First-principles data

| compound | space group | case | method | result |
|---|---|---|---|---|
| LaHgSbS | R-3m, No. 166 | -2.4% biaxial strain in the (0001) plane | r2SCAN meta-GGA | a-axis length 4.638 angstrom; c 36.43 angstrom; density ρ 7.243 g/cc; avg. NN distance r<sub>NN</sub> 2.805 angstrom; shortest S–neighbor distance in the first coordination shell 2.798 angstrom; longest S–X distance (X = first-shell neighbor) 2.934 angstrom |
| BaCa3O4 | Cmmm | at 3 GPa | HSE06 hybrid DFT | a-axis length 7.048 angstrom; b-axis lattice constant 9.931 angstrom; c 3.493 angstrom; density ρ 4.369 g/cc; avg. NN distance r<sub>NN</sub> 2.431 angstrom; shortest O–neighbor distance in the first coordination shell 2.376 angstrom |
| Zr<sub>2</sub>O | P4<sub>2</sub>/mnm, No. 136 | - | r2SCAN meta-GGA | a-axis length 5.404 angstrom; c 3.293 angstrom; density ρ 6.852 g/cc; avg. NN distance r<sub>NN</sub> 2.210 angstrom; minimum distance between any two atoms 2.210 angstrom |
| CsRb<sub>2</sub>At<sub>3</sub> | P-3m1, No. 164 | +0.5% biaxial strain in the (0001) plane | r2SCAN meta-GGA | a-axis length 5.468 angstrom; c 13.29 angstrom; density ρ 4.506 g/cc; avg. NN distance r<sub>NN</sub> 3.833 angstrom; shortest Cs–neighbor distance in the first coordination shell 3.955 angstrom; longest Cs–X distance (X = first-shell neighbor) 3.955 angstrom |